Calculated properties

With r2SCAN+rVV10 shifted to the HSE06 gap, we obtain for Rb2La2PaS6 in C2/m a computed absorption onset energy minus bandgap of 0.02 eV, an optical absorption edge at 10 μm⁻¹ (direct transitions only) of 2.16 eV, a 589 nm absorption coefficient due to k-conserving transitions of 4.1 per μm and a η_max of an ideal 0.5 μm thick solar cell (direct transitions only) of 17.4 %.
Calculations on Y3In2Al in P4/mmm with r²SCAN yield an E_f of -0.5 eV per atom.
Calculations on the magnesium orthovanadate(130) surface in Cmce with r²SCAN yield a surface energy γ of 0.9 J/m^2.
Calculations on BaPbTi2O6 in Amm2 (uniaxial [010] strain of +0.8%) with HSE03 yield a computed minimum direct band gap of 3.590 eV.
With r²SCAN, we obtain for SrAu2Sb in Cmcm a V_zz at the Sr nucleus of -3.50 ×10²¹ V/m², a Sr-site field-gradient asymmetry parameter of 0.15, a magnitude of C_Q(Sr) of 25.8 MHz, a highest zero-field quadrupole resonance frequency of the Sr nuclei of 4.29 MHz, a V_zz at the Sb nucleus of 10.1 ×10²¹ V/m² and a Sb-site field-gradient asymmetry parameter of 0.95.
Calculations on Cd2ZnHgTe4 in Pm with GGA-PBEsol yield an effective mass of electrons of 0.04 mₑ.
With revTPSS, we obtain for orthorhombic Ni3Sb a ρ of 9.93 g/cm³ and a DOS at E_F of 0.71 per eV per atom.
With SevenNet-0 (machine-learned potential), we obtain for Sn2SiGeO8 in I-4m2 an atomic volume of 12 Å³/atom.